Computed values

formula & space group & functional & result \\
\hline
Rb2US2Cl4 & C2/m, No. 12 & r2SCAN+rVV10 & electric field gradient (EFG) Vzz at sulfur nuclei 0.28 ×10²¹ V/m²; S quadrupolar asymmetry parameter ηQ 0.55; absolute value of the nuclear quadrupole coupling constant of sulfur 0.469 MHz; highest S NQR frequency 0.246 MHz; electric field gradient (EFG) Vzz at chlorine nuclei 4.98 ×10²¹ V/m²; Cl quadrupolar asymmetry parameter ηQ 0.95 \\
barium indium tantalate & Fm-3m, No. 225 & DFT-r2SCAN & electron Fröhlich coupling constant 5.05; polaronic binding energy of a conduction electron 347 meV; hole Fröhlich parameter αh 4.09; hole polaron binding energy 277 meV; h⁺ polaron eff. mass 5.8 m₀; mean longitudinal optical phonon energy 64 meV \\
K2BaCeO4 (potassium barium cerium oxide) & P2/m, No. 10 & DFT-r2SCAN & mean Bader basin volume V_Bader of K 20.4 Å3; mean Bader basin volume V_Bader of Ba 24.3 Å3; mean Bader basin volume V_Bader of Ce 16.8 Å3; mean Bader basin volume V_Bader of O 17.2 Å3 \\
Rh2As (rhodium arsenide) & Fm-3m, No. 225 & DFT-r2SCAN & electron-phonon resistivity at 300 K 4.5 uOhm cm \\